Calculated properties

Crystal	Space group	Case	Theory	Remark	Result
CrSb2F	I4/mmm	-	r2SCAN	-	ratio of absorption cross-section to particle volume for a small sphere suspended in water at wavelengths of 400 to 700 nm 14 μm²/μm³; ratio of absorption cross-section to particle volume for a small sphere suspended in water at wavelengths of 700 to 1350 nm 4.9 μm²/μm³
Sr3Te2S	I4/mmm	interstitial H, Δμ at the growth limit of lowest defect ΔHf	r2SCAN+rVV10 with HSE06 band edges	-	formation energy (charge +1, Fermi level at VBM) 0.39 eV; formation energy (charge -1, Fermi level at VBM) 3.11 eV
Ta2FePdSn2	I-42d	-	r2SCAN	-	electron Fröhlich coupling constant 0.336; electron polaron binding energy Ep 11 meV; electron polaron effective mass 0.99 mₑ; mean LO phonon frequency ωLO 33 meV
Co7Rh3	C2/m	-	r2SCAN	-	magnetisation μ0M 1.62 T; spin polarization P at the Fermi energy -63 %
YbBi2	Cmcm	-	r2SCAN+rVV10	-	plasma frequency ωp 4.30 eV; √⟨v_F²⟩ 6.24 ×10⁵ m/s; ρ0λ product 18.7 ×10⁻¹⁶ Ω m²; minimum plasma energy ħω_p 1.89 eV; maximum Drude plasma frequency 5.34 eV; ρλ product along the best axis 12.2 ×10⁻¹⁶ Ω m²
ScCrFe	C2/m	-	r2SCAN	-	plasma frequency ωp 2.73 eV; √⟨v_F²⟩ 2.61 ×10⁵ m/s; ρ0λ product 19.8 ×10⁻¹⁶ Ω m²; minimum plasma energy ħω_p 2.56 eV; maximum Drude plasma frequency 2.81 eV; ρλ product along the best axis 18.2 ×10⁻¹⁶ Ω m²
TaMo2Pt	Ama2	-	PBEsol	-	mean nearest-neighbour (NN) distance of tantalum for a coordination number of 14 2.921 angstrom
Li3GaN2	Ia-3	-1% isotropic strain within the (110) plane	PBEsol	without LO-TO splitting	highest Γ-point phonon frequency 753 cm-1
NiPdTe2	Immm	-	r2SCAN+rVV10	-	net magnetic moment μ 0.00 Bohr magnetons per atom
Hf0.1818Si0.1818N0.1818O0.4545 glass	-	interstitial Cl	HSE06	this method missed its lab check in oxides; a learned potential made the glass	standard deviation over sites of the vertical charge transition level above the VBM, charge 0 to -1 0.33 eV
orthorhombic Ag3Sn(001) deposited on cubic HfRu(100)	-	-	r2SCAN+rVV10	-	work of separation W_sep 2.94 J/m^2; shortest distance across the interface 2.57 angstrom; work function of Ag3Sn minus that of HfRu 0.43 eV
SrLaAgTe3	C2/m	-	r2SCAN+rVV10	-	density-of-states mass of conduction electrons 0.44 mₑ; conduction-band effective DOS at 300 K 7.4e+18 cm⁻³; energy separation to the next conduction band 0.51 eV; hole effective mass mh* 0.52 mₑ; hole DOS mass mdh 0.90 mₑ; 300 K effective density of valence-band states NV 2.2e+19 cm⁻³